SrPtBi2 (Cmmm)
functional: r2SCAN+rVV10
unit-cell volume: 233.9 Å³
number of atoms in the cell: 8

CaMnGe (P4/nmm)
functional: DFT (r2SCAN)
conventional cell volume: 128.2 Å³
number of formula units Z: 2

Zr4CuAl7 (P-3m1)
functional: DFT (r2SCAN)
cell volume: 207.1 Å³
number of atoms in the cell: 12

LiScFe2P2 (Pmn21)
functional: DFT (r2SCAN)
cell volume V (Z = 2): 167.6 Å³